At the MACE-MPA-0 (machine-learned potential) level, CuInS2 (Aem2) shows a unit cell volume (Z = 8) of 702.2 Å³.
According to PBE, Ge2O6Zr (C222, No. 21) has a unit cell volume (Z = 2) of 358.3 Å³.
At the PBEsol level, YPt4Ag (F-43m) shows a cell volume of 417.1 Å³ and a number of atoms in the cell of 24.
According to r2SCAN, Mg2Zn4Se4TeS (Cm) has a conventional cell volume of 582.1 Å³ and a number of atoms in the cell of 24.
According to r2SCAN, B2 IrTi has a unit cell volume (2 atoms) of 30.00 Å³.
According to HSE06, GaIn3Sb4 (P-43m, No. 215) has a cell volume of 267.8 Å³, a number of formula units Z of 1 and a volume per atom of 33.48 Å³.
According to optB86b-vdW, 10H-CSi (P3m1, No. 156) has a volume of the conventional unit cell (Z = 10) of 209.1 Å³.
According to r2SCAN+rVV10, CaP2Sr2 (Cmc21, No. 36) has a unit cell volume (Z = 4) of 594.0 Å³.